Calculated properties

1. LiY2AuO2Te2 in P-4m2: PBEsol conventional cell volume 153.2 Å³, number of atoms in the cell 8
2. Ti3CuAl2 in P2/m: r²SCAN+D3(BJ)-ATM cell volume V (12 atoms) 182.0 Å³